Q: What does r2SCAN+DMFT at 600 K with no U on the anions give for niobium vanadium oxide (Nb6V3O11) (P-3m1, No. 164) (double counting: following, bands: r2scan, kelvin: 600, wavelength: 633)?
A: The absorption coefficient at a wavelength of 633 nm from dynamical mean-field theory is 18.8 per μm.